First-principles data

compound & space group & case & method & result & experimental value \\
\hline
LaPd$_2$Pt$_2$Ag & Imm2, #44 & - & vdW-DF-cx+U & calculated band gap 0.00 eV & - \\
Ti$_2$Cr$_2$C$_3$ & C2/m, #12 & NM calculation & DFT (r2SCAN) & E$_{form}$ -0.50 eV per atom & - \\
Bi$_3$Se$_2$ & R$\bar{3}$m, #166 & (01$\bar{1}$8) slab & r2SCAN+rVV10 & E$_{surf}$ 0.33 J m⁻² & - \\
manganese(II) tellurite (MnTeO$_3$) & Pnma, #62 & - & hybrid DFT (HSE06) & E$_{form}$ -1.37 eV per atom & - \\
Rb$_2$Li$_{14}$Pb$_3$O$_{14}$ & Immm, #71 & $\mathrm{Pb_{Li}}$, 16o position, fractional coordinates 0.23, 0.34, 0.13 & hybrid DFT (HSE06) & ε(3+/+) − E$_v$ 1.42 eV; E$_c$ − ε(3+/+) 2.00 eV & - \\
ZrCuGa & P-6m2 & - & HISS & calculated band gap 0.00 eV & - \\
YNi6Pd6 & Immm & - & r2SCAN with spin–orbit coupling & magnetization due to electron spin 0.35 T & - \\
Ba3Ca4Au4 & Immm & - & DFT (r2SCAN) & L* 84; CIELAB a* -1; b* (CIELAB color) 6; C* (CIELAB color) 7 & - \\
tetragonal GeS2 & I-42d & (110) surface & r2SCAN+rVV10 & E$_{surf}$ 0.60 J m⁻² & - \\
Pb$_2$CdSeTe$_2$ & Imm2, #44 & (010) slab, film thickness 12.4 Å & DFT (r2SCAN) & E$_{vac}$ − E$_{CBM}$ 3.98 eV & - \\
Th$_2$AuGa$_3$ & P$\bar{6}$m2, #187 & - & DFT (r2SCAN) & compression modulus 102 GPa & - \\
BiAlAu$_3$ & P$\bar{1}$ & - & DFT (r2SCAN) & bandgap calculated with spin–orbit coupling (SOC) 0.00 eV & - \\
erbium orthotantalate (ErTaO$_4$) & P2/c, #13 & at 600 kelvin & DFT (r2SCAN) & κ$_L$ along a 3.9 W/(m K); phonon thermal conductivity along b 2.5 W/(m K); lattice thermal conductivity along the c axis 3.8 W/(m K) & - \\
In$_2$AlVO$_6$ & R3, #146 & - & r2SCAN+U & vibrational Helmholtz free energy at 50 K 69 meV per atom; vibrational Helmholtz free energy at 100 K 68 meV per atom; vibrational Helmholtz free energy at 200 K 61 meV per atom; vibrational Helmholtz free energy at 298 K 47 meV per atom; vibrational Helmholtz free energy at 600 K -32 meV per atom; vibrational Helmholtz free energy at 1000 K -193 meV per atom & - \\
T2-MgAl$_2$C$_2$ & P$\bar{3}$m1, #164 & - & r2SCAN+rVV10 & E$_{form}$ -0.20 eV per atom & - \\
CsCl-type thallium monobromide & Pm$\bar{3}$m, #221 & - & vdW-DF3-opt2 & E$_{form}$ -0.85 eV per atom & formation enthalpy -173.2 kJ/mol (298.15 K) \\